When unstrained Rb (Im-3m) is measured, the plasma energy is 3.65 eV (from optical plasma edge, core polarisation neglected). Within PBE+SOC, bcc Rb (biaxial ε$_{∥}$ = -1.6%, (001) plane) is found to have a near-Fermi-level density of states (DOS, window half-width ≈ 0.2 eV) of 0.764 states/eV per atom, an average Fermi velocity of 8.041 10⁵ m/s, a direction-averaged Drude plasma frequency of 4.327 eV, an ab-plane unscreened plasma frequency of 4.331 eV, an intraband plasma energy for polarisation parallel to the c axis of 4.317 eV and a product of resistivity and electron mean free path, averaged over directions of 22.16 10⁻¹⁶ Ω m².
orthorhombic NiSb$_{2}$(010) (space group #58) (film thickness 15.7 Å) was studied in PBEsol, where its near-Fermi-level density of states (DOS, window half-width ≈ 0.2 eV) equals 0.483 states/eV per atom.
Within PBEsol, rhombohedral Ru$_{2}$RhCo$_{2}$ (space group #160) is found to have a near-Fermi-level density of states (DOS, window half-width ≈ 0.2 eV) of 1.349 states/eV per atom, a spin polarisation near the Fermi level of -4.40 % and a largest on-site spin moment of 1.385 μ_B.
Within PW91, orthorhombic CoCuSi$_{2}$(100) (space group #31) (film thickness 12.0 Å) is found to have a near-Fermi-level density of states (DOS, window half-width ≈ 0.2 eV) of 0.478 states/eV per atom.
Within r2SCAN, trigonal AlWCAs (space group #156) is found to have a near-Fermi-level density of states (DOS, window half-width ≈ 0.2 eV) of 0.534 states/eV per atom, an average Fermi velocity of 6.375 10⁵ m/s, a direction-averaged Drude plasma frequency of 6.340 eV, an ab-plane unscreened plasma frequency of 4.722 eV, an intraband plasma energy for polarisation parallel to the c axis of 8.717 eV and a product of resistivity and electron mean free path, averaged over directions of 8.473 10⁻¹⁶ Ω m².
Hf2TiN3 (space group I4/mmm) was studied in PBEsol, where its near-Fermi-level density of states (DOS, window half-width ≈ 0.2 eV) equals 0.333 states/eV per atom, its G$_{VRH}$ equals 173.2 GPa, its VRH-averaged elastic modulus E equals 432.1 GPa, its elastic constant C$_{11}$ equals 528.2 GPa, its elastic constant C$_{12}$ equals 226.1 GPa and its elastic constant C$_{13}$ equals 119.5 GPa.
Within PBE, cubic MoV$_{2}$ (space group #227) (in the unit cell of TaV$_{2}$) is found to have a near-Fermi-level density of states (DOS, window half-width ≈ 0.2 eV) of 0.653 states/eV per atom.
Within LDA, rhombohedral PbSi$_{7}$(11-20) (space group #160) (film thickness 9.9 Å) is found to have a near-Fermi-level density of states (DOS, window half-width ≈ 0.2 eV) of 0.273 states/eV per atom.
cubic LiGa$_{3}$ (space group #221) was studied in PBEsol, where its near-Fermi-level density of states (DOS, window half-width ≈ 0.2 eV) equals 0.344 states/eV per atom, its average Fermi velocity equals 12.41 10⁵ m/s, its G$_{VRH}$ equals 23.24 GPa, its VRH-averaged elastic modulus E equals 61.06 GPa, its elastic constant C$_{11}$ equals 92.83 GPa and its elastic constant C$_{12}$ equals 35.44 GPa.
Within PBEsol, rock-salt CdO is found to have a near-Fermi-level density of states (DOS, window half-width ≈ 0.2 eV) of 0.043 states/eV per atom.
orthorhombic VWC (space group #31) was studied in PBEsol, where its near-Fermi-level density of states (DOS, window half-width ≈ 0.2 eV) equals 0.510 states/eV per atom, its G$_{VRH}$ equals 167.1 GPa, its VRH-averaged elastic modulus E equals 424.1 GPa, its direction-averaged Drude plasma frequency equals 4.832 eV, its product of resistivity and electron mean free path, averaged over directions equals 9.849 10⁻¹⁶ Ω m² and its Poisson's ratio (Voigt–Reuss–Hill average) equals 0.269.
Within PW91, orthorhombic SbGaNAs (space group #25) is found to have a near-Fermi-level density of states (DOS, window half-width ≈ 0.2 eV) of 0.243 states/eV per atom and an average Fermi velocity of 5.619 10⁵ m/s.
Within r2SCAN, rock-salt YSe (space group Fm-3m) is found to have a near-Fermi-level density of states (DOS, window half-width ≈ 0.2 eV) of 0.489 states/eV per atom, an average Fermi velocity of 8.620 10⁵ m/s, a direction-averaged Drude plasma frequency of 6.474 eV and a product of resistivity and electron mean free path, averaged over directions of 10.72 10⁻¹⁶ Ω m².
tetragonal Hf$_{2}$NbCN$_{2}$ (space group #107) was studied in LDA, where its near-Fermi-level density of states (DOS, window half-width ≈ 0.2 eV) equals 0.292 states/eV per atom.
Measurements on unstrained CoSi2 (Fm-3m) find a plasma energy of 5.8 eV (optical). Within r2SCAN, fluorite-type CoSi2 (space group Fm-3m) (+0.75% uniaxial strain along [001]) is found to have a near-Fermi-level density of states (DOS, window half-width ≈ 0.2 eV) of 0.322 states/eV per atom, an average Fermi velocity of 7.853 10⁵ m/s, a direction-averaged Drude plasma frequency of 6.511 eV, an ab-plane unscreened plasma frequency of 6.488 eV, an intraband plasma energy for polarisation parallel to the c axis of 6.556 eV and a product of resistivity and electron mean free path, averaged over directions of 9.430 10⁻¹⁶ Ω m².
D022-TiGa3 (space group I4/mmm) (-0.5% biaxial strain in the (001) plane) was studied in rev-vdW-DF2, where its near-Fermi-level density of states (DOS, window half-width ≈ 0.2 eV) equals 0.356 states/eV per atom, its average Fermi velocity equals 5.600 10⁵ m/s, its strain-induced change in total energy equals 0.696 meV/atom and its average in-plane normal stress (+ tensile, − compressive) equals -1.281 GPa.